Calculated properties

Within r2SCAN, Ba5SrLa2Fe4O15 (space group Cc) is found to have a molecular-field ordering temperature of 353 K and a Curie-Weiss temperature θ<sub>CW</sub> of -337 K. CrRbCl<sub>3</sub> (space group P-1, triclinic) was studied in r2SCAN+U+rVV10, where its molecular-field ordering temperature equals 163 K, its Curie-Weiss temperature θ<sub>CW</sub> equals -171 K, its magnon bandwidth equals 21 meV and its largest spin-wave velocity equals 9.7 km/s. RhCaO<sub>3</sub> (space group P6<sub>3</sub>22, hexagonal) was studied in r2SCAN, where its molecular-field ordering temperature equals 711 K and its Curie-Weiss temperature θ<sub>CW</sub> equals 704 K. Fe<sub>5</sub>MoHf<sub>6</sub> (space group Cmmm, orthorhombic) was studied in r2SCAN, where its molecular-field ordering temperature equals 697 K and its Curie-Weiss temperature θ<sub>CW</sub> equals 613 K.